First-principles data

| crystal | symmetry | case | theory | remark | result |
|---|---|---|---|---|---|
| monoclinic Cd2Ge2AsP3 | C2, #5 | - | DFT (r2SCAN) | signs depend on the cell's orientation | electrons' part of the Pockels coefficient (r61) 3.81 pm/V; electrons' part of the Pockels coefficient (r43) -3.85 pm/V; electrons' part of the Pockels coefficient (r12) 3.79 pm/V; electrons' part of the Pockels coefficient (r32) -3.79 pm/V; electrons' part of the Pockels coefficient (r41) -2.98 pm/V; electrons' part of the Pockels coefficient (r52) -2.88 pm/V |
| trigonal KMnPuCl6 | P-31c, #163 | - | r2SCAN+U | - | band centre from the valence band top (filled shells, Pu 5f) -0.55 eV; electrons per atom (filled shells, Cl 3p) 5.5; band centre from the valence band top (filled shells, Cl 3p) -2.78 eV |
| monoclinic Ge3MoF9 | Cc, #9 | - | r2SCAN+U | - | bulk over shear modulus 2.31; longitudinal sound speed 2.29 km/s; transverse sound speed 1.20 km/s; mean sound speed 1.34 km/s; Debye temperature 155 K; minimum lattice thermal conductivity 0.39 W/(m K) |
| GaBNAs | P-6m2 | - | rev-vdW-DF2 | - | volume 16 Å³/atom |
| TaCoGe | P4/nmm | -0.75% uniaxial strain along [001] | DFT (PBEsol) | - | density of states within about 0.2 eV of the Fermi level 0.419 states/eV per atom; energy relative to the unstrained cell 0.784 meV/atom; uniaxial stress, positive in tension -2.313 GPa |
| orthorhombic CaGaSb | Cmcm, #63 | 121Sb Mössbauer parameters | r2SCAN+rVV10 | - | isomer shift against InSb (Sb) 1.17 mm/s; quadrupole coupling (Sb) 8.51 mm/s; field gradient Vzz (Sb) -19.4 ×10²¹ V/m²; field gradient's asymmetry (Sb) 0.30 |
| orthorhombic ScPTe | Pnma, #62 | - | DFT (r2SCAN) | - | states at the Fermi level per eV per atom of its element (Sc 3d) 0.044; states at the Fermi level per eV per atom of its element (P 3p) 0.054; states at the Fermi level per eV per atom of its element (Te 5s) 0.004; states at the Fermi level per eV per atom of its element (Te 5p) 0.034 |
| Fe2CoGe | F-43m | dilute W solute | DFT (r2SCAN) | it replaces Ge | heat of solution at saturation 0.64 eV; change of volume 2.3 Å³ per solute atom; solute moment -0.4 μB |
| GeNb2Te4 | P21/c | As on Te's site, site 4e at 0.06 0.01 0.38, in the growth that favours it most | r2SCAN+rVV10 with HSE06 band edges | - | formation energy with Fermi level at valence band top (charge 0) 0.62 eV; formation energy with Fermi level at valence band top (charge -1) 0.65 eV |
| tetragonal Sr2Ag3InAl4 | P-4m2, #115 | - | DFT (r2SCAN) | - | electrons per atom (filled shells, Ag 4d) 9.8; band centre from the Fermi level (filled shells, Ag 4d) -5.43 eV; electrons per atom (filled shells, In 5s) 1.1; band centre from the Fermi level (filled shells, In 5s) -6.16 eV; electrons per atom (filled shells, In 5p) 2.5; band centre from the Fermi level (filled shells, In 5p) -3.01 eV |
| rhombohedral ZnMn(CO3)2 | R-3, #148 | T/K = 300 | r2SCAN+U | - | cubic forces at classical thermal displacements percent of harmonic 12; four phonon percent of heat carrying phonons scattering 8; tunnelling percent of conductivity 7 |
| orthorhombic MgGaBi | Pnma, #62 | - | r2SCAN+rVV10 | - | absorption of a small sphere in water (400 to 700 nm) 10 μm²/μm³; absorption of a small sphere in water (700 to 1350 nm) 2.0 μm²/μm³ |
| tetragonal BaCuSeF | P4/nmm, #129 | Ba_{Cu}, growth conditions giving the lowest defect formation energy | r2SCAN with HSE06 band edges | further charges may be stable | formation energy with Fermi level at valence band top (charge +1) 3.24 eV; formation energy with Fermi level at valence band top (charge -1) 7.57 eV |
| cubic La2FeGa6 | Fm-3m, #225 | - | DFT (r2SCAN) | - | unscreened plasma energy of free electrons 4.22 eV; lowest plasmon 13.74 eV; sunlight absorbed by an opaque piece 40 %; daylight through a 10 nm film 20 %; mean interband ε2 from 800 to 2500 nm 35 |
| tetragonal RbKH2Cl4 | I422, #97 | - | DFT (r2SCAN) | - | electron mass (in the ab plane) 0.45 m_e; electron mass (along c) 0.43 m_e |
| Rh3Pd2 | R-3m | (0001) surface | RPBE | - | surface energy 1.0 J/m2 |